Computed values

Compound	Space group	Theory	Remark	Result
Bi4O7	P-1, no. 2	PBEsol	-	unit cell volume 338.3 Å³; number of atoms in the cell 22
HgAlSBr	P3m1, no. 156	optB88-vdW	-	unit cell volume 111.3 Å³; number of atoms in the cell 4; volume per atom 27.82 Å³
Cd5Se4S	P3m1, no. 156	r2SCAN	-	unit cell volume 562.0 Å³; number of atoms in the cell 20
K2CeSnTe4	P2/m, no. 10	r2SCAN+rVV10	-	unit cell volume 290.3 Å³; number of atoms in the cell 8
NaBiSe2	R-3m, no. 166	PBE	-	unit cell volume (hexagonal axes, Z = 3) 331.5 Å³
Na2Li2TaNb3Te8	Cm, no. 8	PET-MAD-S 1.6 (machine-learned potential)	-	unit cell volume (32 atoms) 773.6 Å³; volume per atom 24.17 Å³
MnFe3Pt2Al6	I4mm, no. 107	r2SCAN	doubtful: it relaxed to a cell whose proportions differ from the given one's by over 8%	unit cell volume 317.3 Å³; number of atoms in the cell 24
Rh5Cu2	Immm, no. 71	PBEsol	-	unit cell volume 181.9 Å³; number of formula units Z 2
Na2HOCl	P21/m	r2SCAN+D3(BJ)-ATM	-	unit cell volume (Z = 2) 147.2 Å³
Co(OH)F	Pmn2_1, no. 31	r2SCAN	-	unit cell volume 71.60 Å³; number of atoms in the cell 8; volume per atom 8.950 Å³
Sc3Sn	P6_3/mmc, no. 194	PBEsol	-	unit cell volume 176.0 Å³; number of atoms in the cell 8
Ca2Fe3As4	P2/c, no. 13	r2SCAN	-	unit cell volume 344.3 Å³; number of formula units Z 2; volume per atom 19.13 Å³
Bi3Ga2Te3Cl9	P3m1	r2SCAN+D4	-	unit cell volume 568.7 Å³; number of formula units Z 1; volume per atom 33.45 Å³
Be2ZnCdSe4	Pc, no. 7	HSE06	-	unit cell volume 336.2 Å³; number of atoms in the cell 16
TiVCrN3	P3m1, no. 156	PBE	-	unit cell volume (6 atoms) 54.35 Å³
CdFeF4	I4/mcm	r2SCAN+U	-	unit cell volume (Z = 4) 296.4 Å³; volume per atom 12.35 Å³
Ag7Ga	Fmmm	OFR2	-	unit cell volume (Z = 4) 531.7 Å³
NaIn2Cl3	Cmmm	r2SCAN+rVV10	-	unit cell volume (Z = 2) 318.8 Å³; volume per atom 26.57 Å³
CsRbI2O6	Pm, no. 6	r2SCAN	-	unit cell volume (10 atoms) 195.3 Å³
Ti2MoAu	P4/mmm, no. 123	TPSS	-	unit cell volume 64.59 Å³; number of atoms in the cell 4
MgFeF4	C2/c, no. 15	r2SCAN+U	-	unit cell volume 268.6 Å³; number of atoms in the cell 24
Ni5Ir2Zn	P4/mmm, no. 123	r2SCAN	-	unit cell volume (Z = 1) 95.44 Å³
KFeS2	C2/c, no. 15	r2SCAN	-	unit cell volume 1570 Å³; number of formula units Z 16
PtNiSi	F-43m	PET-OMat-S (machine-learned potential)	-	unit cell volume (Z = 4) 169.7 Å³